A substitutional oxygen impurity at the arsenic site in Ca₄As₃ (No. 55) (Wyckoff position 4g (0.14, 0.86, 0)) was studied in r²SCAN+rVV10 with HSE06 band edges (remark: further charges may be stable), where its zero-phonon line energy E_ZPL for capture of a hole by the defect with charge 0 equals 0.90 eV, its d_FC (hole capture, initial charge state 0) equals 0.53 eV, its average phonon energy for hole capture in charge state 0 equals 22 meV, its lower limit of the Huang-Rhys parameter for hole capture at q = 0 equals 24.0 and its classical barrier ΔE_b for non-radiative hole capture in the 0 charge state equals 0.06 eV.